Calculated properties

formula; symmetry; method; remark; result
NaCl-type BaTe; -; r2SCAN; -; unit-cell volume (Z = 4) 352.6 Å³
monoclinic Sr₃Pb₅O₈; Cm; rev-vdW-DF2; -; "unit-cell volume (32 atoms) 574.2 Å³; volume per atom 17.95 Å³"
CuPt-ordered In2AsSb; R3m; CHGNet 0.3.0 (machine-learned potential); -; "unit-cell volume (hexagonal axes) 392.4 Å³; number of formula units Z 3"
trigonal TlAlPAs; P3m1; WC; -; unit-cell volume (8 atoms) 202.9 Å³
hexagonal SnFe₃Ge₂; P6/mmm; HSE06; -; "unit-cell volume 99.98 Å³; number of formula units Z 1"
cubic MgScZnSn; F4̄3m; PET-OMAD-S (machine-learned potential); -; "unit-cell volume 317.9 Å³; number of formula units Z 4; volume per atom 19.87 Å³"
triclinic CuWO₄; -; r2SCAN, at 300 K with vibrations; -; "unit-cell volume 134.8 Å³; number of formula units Z 2"
trigonal CrRhGa; P3m1; r2SCAN; -; "unit-cell volume (6 atoms) 83.94 Å³; volume per atom 13.99 Å³"
CaAl2P2; R-3m; PBEsol; -; "unit-cell volume (hexagonal axes) 314.5 Å³; number of formula units Z 3"
orthorhombic Zr₂Co₂Ag; Immm; PET-OMat-S (machine-learned potential); -; unit-cell volume (10 atoms) 166.0 Å³
orthorhombic Cs₂AgF₄; Cmce; vdW-DF-cx; -; "unit-cell volume (28 atoms) 588.6 Å³; volume per atom 21.02 Å³"
LuSb2O4Cl; P4/mmm; SCAN+rVV10; -; "unit-cell volume (Z = 1) 120.5 Å³; volume per atom 15.06 Å³"
monoclinic Cs₂Ge₂Cl₃Br₃; Cm; PET-OMat-S+D3(BJ) (machine-learned potential); -; "unit-cell volume 672.4 Å³; number of formula units Z 2"
Hf4MoWSi4; P4/m; r2SCAN+SOC; -; "unit-cell volume 165.3 Å³; number of formula units Z 1"
Ag4Co3IrO8; R-3m; r2SCAN+U; -; "unit-cell volume (hexagonal axes) 551.5 Å³; number of atoms in the cell 48; volume per atom 11.49 Å³"
tetragonal SnCuO₂; P4mm; LDA; doubtful: it relaxed to a cell whose proportions differ from the given one's by over 8%; "unit-cell volume 54.56 Å³; number of formula units Z 1"